Computed values

| formula | space group | method | result |
|---|---|---|---|
| InGaAsSb | Pmm2 | MS2 | unit cell volume 113.2 Å³; number of formula units Z 1 |
| tetragonal Li2TlCl5 | I4mm | PET-OMAD-S (machine-learned potential) | unit cell volume (16 atoms) 598.4 Å³ |
| orthorhombic FePd6Cu2 | Fmmm | DFT (PBEsol) | unit cell volume (36 atoms) 489.3 Å³ |
| tetragonal Ta4FeP | P4/mcc | DFT (r2SCAN) | unit cell volume (Z = 2) 187.3 Å³ |
| tetragonal SrBaRu2O6 | P4/mmm | MACE-MPA-0 (machine-learned potential) | unit cell volume 130.0 Å³; number of formula units Z 1; volume per atom 13.00 Å³ |
| monoclinic MgCdCuInSe4 | Cm | optB88-vdW | unit cell volume (16 atoms) 434.5 Å³; volume per atom 27.15 Å³ |
| Li2WO4 | R-3 | optB86b-vdW | unit cell volume (hexagonal axes) 1725 Å³; number of formula units Z 18 |
| triclinic C2H14F4O5SZr | P-1 | rVV10 | unit cell volume (Z = 2) 508.5 Å³; volume per atom 9.416 Å³ |
| trigonal WMoTeSeS2 | P3m1 | r2SCAN+rVV10 | unit cell volume 245.2 Å³; number of atoms in the cell 12 |
| Ca4Au4AsPBi2 | P3m1 | DFT (r2SCAN) | unit cell volume 290.7 Å³; number of formula units Z 1; volume per atom 24.22 Å³ |
| D023 titanium trialuminide | I4/mmm | PET-MAD-S 1.6 (machine-learned potential) | unit cell volume (Z = 4) 249.0 Å³ |
| gamma-titanium aluminide | - | SG4 | unit cell volume (2 atoms) 31.67 Å³; volume per atom 15.83 Å³ |
| Ta8W11SnBi | P4mm | DFT (r2SCAN) | unit cell volume (Z = 1) 374.2 Å³; volume per atom 17.82 Å³ |
| trigonal AlSc2N3 | P-3m1 | LAK | unit cell volume 63.39 Å³; number of atoms in the cell 6 |
| ZrInN2 | P4/mmm | DFT (r2SCAN) | unit cell volume 50.54 Å³; number of atoms in the cell 4; volume per atom 12.63 Å³ |
| monoclinic MgGeO3 (magnesium metagermanate) | C2/m | rigid-ion Morse (force field) | unit cell volume 221.6 Å³; number of formula units Z 4 |
| tetragonal AuInGeS4 | I-4 | WC | unit cell volume (Z = 2) 328.3 Å³ |
| tetragonal Al4PAs3 | I-42m | DFT (PBE) | unit cell volume 364.7 Å³; number of formula units Z 2 |
| hexagonal BiNi2Se2 | P63/mmc | r2SCAN+rVV10 | unit cell volume 190.6 Å³; number of atoms in the cell 10 |
| monoclinic La4IrPtAu2 | P2/m | DFT (r2SCAN) | unit cell volume 226.2 Å³; number of formula units Z 1 |
| Rh2TiSi | Pnma | DFT (PBE) | unit cell volume 232.5 Å³; number of formula units Z 4; volume per atom 14.53 Å³ |
| MgGeI4 | C2/m | r2SCAN+rVV10 | unit cell volume 420.0 Å³; number of formula units Z 2 |
| zinc-blende AlP | F-43m | GFN1-xTB (tight binding) | unit cell volume 172.1 Å³; number of formula units Z 4 |
| cubic Ag6SbAsO8 | P23 | SCAN | unit cell volume (16 atoms) 237.1 Å³; volume per atom 14.82 Å³ |
| hexagonal diamond silicon | P63/mmc | rSCAN | unit cell volume 80.52 Å³; number of atoms in the cell 4 |
| rhombohedral AgInTe2 (silver indium telluride) | R3m | DFT (PBEsol) | unit cell volume (hexagonal axes, Z = 3) 397.5 Å³ |
| rhombohedral GaBAsSb | R3m | PET-OMat-S (machine-learned potential) | unit cell volume (hexagonal axes) 246.1 Å³; number of formula units Z 3 |
| TaWN | P3m1 | PET-OMat-S (machine-learned potential) | unit cell volume (Z = 1) 38.92 Å³; volume per atom 12.97 Å³ |
| monoclinic Mg5CdSe4S2 | Cm | MACE-MPA-0 (machine-learned potential) | unit cell volume 632.1 Å³; number of formula units Z 2 |
| tetragonal Na2BaVSe4 | I-42m | r2SCAN+rVV10 | unit cell volume 446.7 Å³; number of formula units Z 2; volume per atom 27.92 Å³ |
| tetragonal Rh6IrPt | P4/mmm | DFT (r2SCAN) | unit cell volume 111.7 Å³; number of formula units Z 1 |
| Cu4Mg4NiO9 | Imm2 | hybrid DFT (HSE06) | unit cell volume 348.5 Å³; number of atoms in the cell 36 |